Simulation summary

MoP2 (space group Cmc21)
functional: r2SCAN + spin-orbit coupling
remark: The undoped crystal's own electrons and holes change the coefficient by 10 μV/K or more up to 10²¹ per cm³ at 300 K, up to 10²¹ at 600 K and up to 10²¹ at 900 K, and the second set's often at heavier doping and lower temperature too. Those values, of which some even have their sign reversed, hang on the overlap, and on giving electrons and holes the same relaxation time. r2SCAN can close a real gap. HSE06 gives these bands no gap
thermopower of the undoped material at 300 K assuming DOS-proportional scattering: 1 uV/K
thermopower of the undoped material at 600 K assuming DOS-proportional scattering: -21 uV/K
thermopower of the undoped material at 900 K assuming DOS-proportional scattering: -41 uV/K